First-principles data

With r2SCAN, we obtain for Ca₂PdGe₂ [C2/m] an energy above hull of 4 meV/atom, a cohesive energy of 4.00 eV/atom, a states at Fermi level of 0.35 per eV per atom, an unenhanced Sommerfeld coefficient of 4.15 mJ/(mol K²) and a density of 5.06 g/cm³.

With r2SCAN, we obtain for HfCu4Al8 [I4/mmm] an energy above hull of 48 meV/atom, a cohesive energy of 4.15 eV/atom, a states at Fermi level of 0.27 per eV per atom, an unenhanced Sommerfeld coefficient of 8.2 mJ/(mol K²), a density of 5.76 g/cm³ and a formation energy with spin-orbit coupling of -0.251 eV/atom.